Computed values

Compound; Symmetry; Case; Method; Remark; Result
BaMnF6; R-3; -; r2SCAN+U; -; "Vzz at the Ba nucleus 7.17 ×10²¹ V/m²; electric field gradient asymmetry η at the barium nucleus 0.00; Ba quadrupolar coupling constant CQ (absolute value) 40.9 MHz; maximum barium nuclear quadrupole resonance (NQR) frequency 20.5 MHz; Vzz at the Mn nucleus -0.33 ×10²¹ V/m²; electric field gradient asymmetry η at the manganese nucleus 0.00"
rhombohedral Tl2PtU3O12; R-3m; -; r2SCAN meta-GGA; -; "valence-band hole effective mass within the ab plane 1.3 m_e; hole effective mass along c 2.7 m_e"
SrYNiO4; I4mm; -; r2SCAN+U; -; "mean Bader basin volume V_Bader of Sr 15.2 Å³; mean Bader basin volume V_Bader of Y 12.8 Å³; mean Bader basin volume V_Bader of Ni 7.1 Å³; mean Bader basin volume V_Bader of O 12.5 Å³"
LaIrSn3; -; (100) surface slab, thickness t ≈ 10 Å (ordered-cell indices), Ge substitution at the outermost Sn sites; HSE12; -; density of electronic states g(E) within roughly 0.2 eV on either side of the Fermi level 0.411 states/eV per atom
tetragonal LiTlO2; I41/amd; -; r2SCAN meta-GGA; -; "shortest Tl–O bond length 2.24 Å; shortest Li–O bond length 2.28 Å"
trigonal MgCd3Hg2S6; P3m1; uniaxial strain ∥ [11-20]: +0.8%; HSE06 hybrid DFT; -; softest optical mode frequency at q = 0 (negative if unstable) 23.68 cm^-1
C18H19I2FeN6O3S2; Cc; -; rVV10; -; "mass density 2.082 g/cc; mean nearest-neighbour (NN) spacing 1.228 Å; unit-cell parameter a 8.666 Å; lattice parameter b 23.93 Å; c-axis lattice parameter 11.41 Å; conventional unit-cell parameter β 92.10 deg"
monoclinic CaSc2Se4; P2/m; -; r2SCAN+rVV10; -; "b-axis electron effective mass 0.33 m_e; effective mass of electrons in the [101] direction 0.40 m_e; effective electron mass at 2° to the [10−1] direction 4.0 m_e"
Y3AuZn2AlGa2; Amm2; -; r2SCAN meta-GGA; -; volume 20.1 Å³ per atom
Fe2Co3Zn; Cmmm; -; r2SCAN meta-GGA; -; "shortest Fe–Co bond length 2.42 Å; shortest Co–Zn bond length 2.47 Å"
tetragonal Zn2TeS; P-4m2; -; r2SCAN meta-GGA; -; "energy above hull (E_hull) 68 meV atom⁻¹; atomization energy per atom 2.75 eV/atom; mass density 5.06 g/cc; energy of formation including the spin-orbit interaction -0.702 eV/atom"
cubic Nb2MnFe; Fm-3m; -; r2SCAN meta-GGA; metallic, and in good metals electrons carry most of the heat; "bulk-to-shear modulus ratio 2.72; longitudinal wave speed cL 6.02 km s⁻¹; transverse sound velocity 2.99 km s⁻¹; Debye sound velocity vD 3.36 km s⁻¹; Debye temperature TD 411 K; theoretical minimum κL 1.1 W/mK"
orthorhombic LiNp2Cl11; Ibam; -; r2SCAN+rVV10; -; "avg. Bader charge (Li) 0.93 e; avg. Bader charge (Np) 2.37 e; avg. Bader charge (Cl) -0.52 e"
monoclinic Rb3Y2ThS6; C2/m; -; r2SCAN+rVV10; -; "Vzz at the Y nucleus 1.58 ×10²¹ V/m²; electric field gradient asymmetry η at the yttrium nucleus 0.04; Vzz at the Th nucleus 12.8 ×10²¹ V/m²; electric field gradient asymmetry η at the thorium nucleus 0.03; Th quadrupolar coupling constant CQ (absolute value) 964 MHz; maximum thorium nuclear quadrupole resonance (NQR) frequency 289 MHz"
tetragonal Ba3BN3; P4/mmm; -; r2SCAN meta-GGA; -; splitting of the top two valence bands 0.00 eV
monoclinic Ti2Ta2Se7Te; Pm; -2% (001) biaxial strain; r2SCAN+D3(BJ); -; "density of electronic states g(E) within roughly 0.4 eV on either side of the Fermi level 0.415 states/eV per atom; E_strained − E_unstrained 9.322 meV atom⁻¹; direction-averaged in-plane stress σip (positive for tension) -3.261 GPa"
Na2Cd3O4; C2/m; -; r2SCAN meta-GGA; -; volume 14.5 Å³ per atom
Ac2FeN3; Immm; -; r2SCAN meta-GGA; -; "energy above hull (E_hull) 33 meV atom⁻¹; atomization energy per atom 5.37 eV/atom; mass density 9.30 g/cc; energy of formation including the spin-orbit interaction -1.024 eV/atom"
orthorhombic InAl3AsBi3; Amm2; lattice fixed to that of InAl3AsSb3; r2SCAN meta-GGA; -; softest optical mode frequency at q = 0 (negative if unstable) 29.98 cm^-1
Sr3Mn2RuO9; P-3m1; -; r2SCAN+U; -; "free-carrier plasma energy without interband screening 2.37 eV; lowest bulk plasmon energy 1.17 eV; width of the transparent window on the high-energy side of the plasmon 0.00 eV; αs (opaque sample) 72 %; luminous transmittance of a 10 nm thick film 63 %; width of the hyperbolic frequency range 0.00 eV"
triclinic C12H18O2; P-1; -; HSE06 hybrid DFT; -; calculated bandgap 4.77 eV
non-crystalline Si0.58La0.34Ti0.08O1.83; -; -; r2SCAN meta-GGA; a learned potential made the glass; energy of formation (E_form) -3.234 eV/atom
rhombohedral NaAc2WO6; R-3; -; r2SCAN+U; -; magnetic polarization J 0.083 T
cubic CaAu5; F-43m; (100)-oriented surface; r2SCAN meta-GGA; -; E_surf 0.86 J m-2
orthorhombic Mg3Ga5; Cmcm; -; r2SCAN meta-GGA; -; "imaginary part of the dielectric constant due to interband transitions at 3 eV 21; imaginary part of the dielectric constant due to interband transitions at 5 eV 3.3"
monoclinic Li2HgZnF8; C2/m; -; r2SCAN meta-GGA; -; "Zn quadrupolar coupling constant CQ (absolute value) 5.31 MHz; maximum zinc nuclear quadrupole resonance (NQR) frequency 1.53 MHz"
rhombohedral Rb4EuI6; R-3c; -; r2SCAN+rVV10; -; local magnetic moment on Eu 6.93 Bohr magnetons
monoclinic GaHTe; Cm; -; r2SCAN+rVV10; -; "energy above hull (E_hull) 23 meV atom⁻¹; atomization energy per atom 2.88 eV/atom; mass density 4.26 g/cc; energy of formation including the spin-orbit interaction -0.252 eV/atom"
orthorhombic K2Se2S; Cmc21; -; r2SCAN+rVV10; -; "3p orbital population per K atom (occupied states) 6.0; mean energy of the filled potassium 3p states measured from the valence band edge -13.58 eV; 4p orbital population per Se atom (occupied states) 4.7; mean energy of the filled selenium 4p states measured from the valence band edge -1.91 eV; 3p orbital population per S atom (occupied states) 4.3; mean energy of the filled sulfur 3p states measured from the valence band edge -3.62 eV"
tetragonal BaZn9Al4; I4/mcm; -; r2SCAN meta-GGA; -; "imaginary part of the dielectric constant due to interband transitions at 3 eV 15; imaginary part of the dielectric constant due to interband transitions at 5 eV 3.6"
trigonal Pd2AuSn2; P-3m1; -; r2SCAN meta-GGA; -; "R at λ = 450 nm 63 %; R at λ = 550 nm 65 %; R at λ = 633 nm 64 %; R at λ = 650 nm 65 %"
trigonal SrCaPd2Ga2; P-3m1; -; r2SCAN meta-GGA; -; softest optical mode frequency at q = 0 (negative if unstable) 69.12 cm^-1